First-principles data

Q: What does r2SCAN+rVV10 give for scandium monoselenide (Cmcm, orthorhombic) (remark: elastically unstable)?
A: The elastic constant (C11) is 167 GPa, the elastic constant (C12) is 16.2 GPa, the elastic constant (C13) is 59.4 GPa, the elastic constant (C22) is 36.3 GPa, the elastic constant (C23) is 21.8 GPa and the elastic constant (C33) is 165 GPa.

Task: estimate the r²SCAN result for UNiGa5 (P4/mmm).
Answer: elastic constant (C11) 192 GPa, elastic constant (C12) 48.7 GPa, elastic constant (C13) 57.1 GPa, elastic constant (C33) 207 GPa, elastic constant (C44) 63.1 GPa and elastic constant (C66) 60.0 GPa

Q: What does r2SCAN+U give for MoFeMn$_{2}$O$_{6}$ (P1, triclinic)?
A: The elastic constant (C44) is 62.8 GPa, the elastic constant (C55) is 55.7 GPa, the elastic constant (C66) is 70.0 GPa, the elastic constant (C14) is -5.8 GPa, the elastic constant (C15) is -17.9 GPa and the elastic constant (C16) is -20.0 GPa.

Q: What does r²SCAN give for AlCu$_{5}$Pd$_{4}$ (P$\bar{1}$, triclinic)?
A: The elastic constant (C44) is 71.4 GPa, the elastic constant (C55) is 64.2 GPa, the elastic constant (C66) is 49.2 GPa, the elastic constant (C14) is 22.9 GPa, the elastic constant (C15) is 17.4 GPa and the elastic constant (C16) is -22.4 GPa.

Q: What does r²SCAN give for RuMn$_{2}$CoN$_{4}$ (P1, triclinic)?
A: The elastic constant (C11) is 159 GPa, the elastic constant (C12) is 113 GPa, the elastic constant (C13) is 79.5 GPa, the elastic constant (C22) is 211 GPa, the elastic constant (C23) is 123 GPa and the elastic constant (C33) is 136 GPa.

Task: estimate the r2SCAN+U result for NiMg$_{14}$CaO$_{16}$ (Pmmm, orthorhombic).
Answer: elastic constant (C11) 300 GPa, elastic constant (C12) 92.3 GPa, elastic constant (C13) 90.9 GPa, elastic constant (C22) 307 GPa, elastic constant (C23) 95.5 GPa and elastic constant (C33) 307 GPa

Task: estimate the r²SCAN result for samarium scandate (Pnma, orthorhombic).
Answer: elastic constant (C11) 314 GPa, elastic constant (C12) 122 GPa, elastic constant (C13) 132 GPa, elastic constant (C22) 257 GPa, elastic constant (C23) 115 GPa and elastic constant (C33) 298 GPa

Task: estimate the r2SCAN+rVV10 result for AgBa$_{3}$O (C2/m, monoclinic).
Answer: elastic constant (C11) 33.8 GPa, elastic constant (C12) 11.5 GPa, elastic constant (C13) 15.5 GPa, elastic constant (C22) 36.4 GPa, elastic constant (C23) 14.1 GPa and elastic constant (C33) 19.2 GPa

Task: estimate the r²SCAN result for Zr$_{5}$Si$_{2}$Te (I4/mcm, tetragonal).
Answer: elastic constant (C11) 267 GPa, elastic constant (C12) 64.2 GPa, elastic constant (C13) 77.6 GPa, elastic constant (C33) 210 GPa, elastic constant (C44) 85.2 GPa and elastic constant (C66) 82.7 GPa

Q: What does r²SCAN give for SnAlLa$_{2}$ (P2$_{1}$/m, monoclinic)?
A: The elastic constant (C44) is 54.4 GPa, the elastic constant (C55) is 28.9 GPa, the elastic constant (C66) is 29.5 GPa, the elastic constant (C15) is -5.7 GPa, the elastic constant (C25) is 4.0 GPa and the elastic constant (C35) is -1.6 GPa.

Task: estimate the r²SCAN result for V$_{2}$InBiO$_{8}$ (P$\bar{3}$m1, trigonal).
Answer: elastic constant (C11) 152 GPa, elastic constant (C12) 87.2 GPa, elastic constant (C13) 74.6 GPa, elastic constant (C33) 165 GPa, elastic constant (C44) 20.7 GPa and elastic constant (C14) 7.2 GPa

Q: What does r2SCAN+rVV10 give for C$_{7}$H$_{8}$AuBrN$_{2}$ (P$\bar{1}$, triclinic)?
A: The elastic constant (C44) is 7.6 GPa, the elastic constant (C55) is 10.1 GPa, the elastic constant (C66) is 3.9 GPa, the elastic constant (C14) is 1.7 GPa, the elastic constant (C15) is 0.2 GPa and the elastic constant (C16) is 1.3 GPa.

Q: What does r²SCAN give for Ti$_{2}$ON$_{2}$ (P1, triclinic)?
A: The elastic constant (C44) is 116 GPa, the elastic constant (C55) is 117 GPa, the elastic constant (C66) is 118 GPa, the elastic constant (C14) is 2.3 GPa, the elastic constant (C15) is -1.9 GPa and the elastic constant (C16) is -1.7 GPa.

Q: What does r²SCAN give for KNdS$_{2}$O$_{8}$ (P$\bar{1}$, triclinic)?
A: The elastic constant (C24) is -8.6 GPa, the elastic constant (C25) is -2.0 GPa, the elastic constant (C26) is 6.9 GPa, the elastic constant (C34) is -10.3 GPa, the elastic constant (C35) is 5.4 GPa and the elastic constant (C36) is 0.5 GPa.

Task: estimate the r2SCAN+rVV10 result for C$_{16}$H$_{14}$N$_{2}$O$_{4}$Zn (P$\bar{1}$, triclinic).
Answer: elastic constant (C45) 0.7 GPa, elastic constant (C46) 0.3 GPa and elastic constant (C56) 0.3 GPa

Q: What does r2SCAN+rVV10 give for ScNH$_{3}$Cl$_{3}$ (P$\bar{1}$, triclinic)?
A: The elastic constant (C45) is 2.3 GPa, the elastic constant (C46) is -1.8 GPa and the elastic constant (C56) is -3.4 GPa.